formula	space group	theory	result
Mg₈Rh₂Pt intermetallic	#12	r2SCAN	rhodium 4d density of states at the Fermi energy per eV per rhodium atom 0.35; platinum 5d density of states at the Fermi energy per eV per platinum atom 0.16
SrPdGa₁₁ intermetallic	#12	r2SCAN	strontium 4d density of states at the Fermi energy per eV per strontium atom 0.23; palladium 4d density of states at the Fermi energy per eV per palladium atom 0.17; gallium 4s density of states at the Fermi energy per eV per gallium atom 0.087; gallium 4p density of states at the Fermi energy per eV per gallium atom 0.22